First-principles data

[SOGGA] mercury tin zinc selenide HgSn2ZnSe4 (C2/m, No. 12): unit cell volume = 365.6 Å³, number of formula units Z = 2, volume per atom = 22.85 Å³